DFT results

Q: What does r2SCAN give for YLaCa (space group P4/nmm)?
A: The bulk modulus is 25 GPa.